Simulation summary

When cubic BaK₃Nb₄O₁₂ (space group Im-3m) (bands: r2scan, kelvin: 600) is calculated with r2SCAN+DMFT on the frontier bands at 600 K, the single-axis instantaneous local moment (frontier-band DMFT) is 0.50 μ_B.